alpha-AlTi3C2 by HSE06 + SOC → Sa (undoped, 300 K) 9 uV/K, Sa (undoped, 600 K) 13 uV/K, Sa (undoped, 900 K) 15 uV/K
Ca6Al2O (space group C2/m), neutral Al vacancy, 36-atom cell, from the pure elements by BEEF-vdW (remark: doubtful: it includes the strain energy of another functional's geometry) → formation energy 1.11 eV